Simulation summary

## cubic Ba2CeNpO6 (No. 225)
r²SCAN+U results
theoretical energy band gap: 1.13 eV

## rhombohedral BaIr2O6 (No. 146)
DFT-HSE06 results
theoretical energy band gap: 0.88 eV

## trigonal Sr3VSi2O8 (No. 164)
DFT-HSE06 results
theoretical energy band gap: 3.53 eV

## In3Al2N5 (P3)
DFT-r2SCAN results
theoretical energy band gap: 0.00 eV
experimental value: Al0.40In0.60N (alloy, P63mc): optical gap = 2.3 eV (film, 298 K, apparent gap, high residual carrier concentration, optical transmittance)